DFT (PBE) predicts that B₂CrY (P6₃/mmc) has a net magnetic moment of 0.00 μB/formula unit.
r2SCAN meta-GGA gives Ga2GeO5 (P-1) a net magnetic moment of 0.00 μB/formula unit.